Simulation summary

[r²SCAN+rVV10] orthorhombic Rb2Se2Te in Imm2: average QTAIM atomic volume of Rb = 28.2 Å³, average QTAIM atomic volume of Te = 33.8 Å³, average QTAIM atomic volume of Se = 37.8 Å³